| Formula | Symmetry | Functional | Remark | Result |
|---|---|---|---|---|
| Ag2 Co1 Ge2 Te5 | Cm | r²SCAN+rVV10 | - | total spin moment 0.00 μB per formula unit |
| Sr4GeN4 | P21/c | r2SCAN | - | magnetic moment 0.00 μB per formula unit |
| Na4NiO4 | C2/m | r²SCAN+SOC | another spin order may be lower | net magnetic moment 2.00 μB/formula unit |
| B1 C1 F4 N1 O3 | P-1 | r²SCAN+rVV10 | - | total spin moment 0.00 μB per formula unit |
| As1 Sb1 Sn3 | C2/m | r²SCAN+rVV10 | - | magnetic moment 0.00 μB/formula unit |
| Ba2 Bi1 Lu1 O6 | R-3 | HSE06 | - | total magnetic moment 0.00 μB/formula unit |
| SnGeSe2 | R3m | r²SCAN+rVV10 | - | net moment per formula unit 0.00 μB |
| Ca1 Fe2 Ni3 | P6/mmm | TPSS | - | total spin moment 7.28 μB per formula unit |
| Cd1 Fe2 Te4 | I-4 | r²SCAN+rVV10 | - | magnetic moment 0.00 μB per formula unit |
| CdSn4Te5 | I4/m | r2SCAN | - | total magnetic moment 0.00 μB per formula unit |
| K4 Mo3 Nb2 O16 | Fmm2 | r2SCAN | - | magnetic moment 0.00 μB per formula unit |
| Al5 Co1 | I4/mcm | r²SCAN+rVV10 | - | net magnetic moment per f.u. 0.00 μ_B |
| Mg5 Sn2 Ti1 | C222 | LDA | another spin order may be lower | net magnetic moment 0.53 μB/formula unit |
| Cs1 K2 Sb1 | P-3m1 | HSE06+D3 | - | total spin moment per formula unit 0.00 μB |
| Bi3 Ca3 Rh1 | R-3m | r2SCAN | - | net moment 0.00 μB/formula unit |
| dittmarite-type KH2MnPO5 | - | mTASK | not the ground state | magnetic moment 5.0 μB per formula unit |